Computed values

| formula | symmetry | case | functional | γ_el [mJ/(mol K²)] |
|---|---|---|---|---|
| monoclinic S3Ti2 | No. 12 | cell parameters taken from Sc2S3 | PBEsol+DMFT | 24.850 |
| Ti5Co4Ag | P4/mmm | +0.5% uniaxial strain along [110] | PBEsol+DMFT | 49.19 |
| tetragonal CoCuPt2 | No. 123 | - | PBEsol+DMFT | 48.24 |
| cubic AlFeRuTi | No. 216 | - | PBEsol+DMFT | 16.696 |
| monoclinic Nb2O12Sc5 | No. 12 | -1.5% equibiaxial strain in (100), other strain components zero | PBEsol+DMFT | 2.85 |
| rhombohedral Al2C3Mo5 | No. 166 | - | PBEsol+DMFT | 17.06 |
| AuCd-type NbPt | - | - | PBEsol+DMFT | 4.240 |
| rhombohedral Fe4Ga3Zn | No. 166 | -2.4% strain along [1-100], no Poisson relaxation | PBEsol+DMFT | 71.240 |
| LuPdAl | Pnma | - | PBEsol+DMFT | 2.988 |
| orthorhombic Al2Co3Ti | No. 65 | - | PBEsol+DMFT | 15.408 |
| monoclinic GeNiP3 | No. 9 | - | PBEsol+DMFT | 3.910 |
| Ir2CoNi | C2/m | - | PBEsol+DMFT | 33.472 |